First-principles data

[r2SCAN0] barium mercury hafnium oxide (BaHgHf7O16) (R3): magnetic moment = 0.00 μB/formula unit
[r2SCAN meta-GGA] sodium hexafluorotantalate (NaTaF6) (Fm-3m): magnetic moment = 0.00 μB/formula unit